Computed values

crystal  space group  case  functional  remark  result
KSbI4  C2/m  ε_biax = +1.5% in the (100) plane, all other strains zero  evGW0@r2SCAN  -  theoretical lowest direct band-gap energy E_dir 2.959 eV
3C-GaP  -  Mg_{Ga}-V_{Ga} pair  r²SCAN  Mg_Ga–v_Ga can rearrange into a lower defect  lowest energy found relative to the nearest-neighbour configuration for defects 5.45 Å apart in charge state -4 -0.27 eV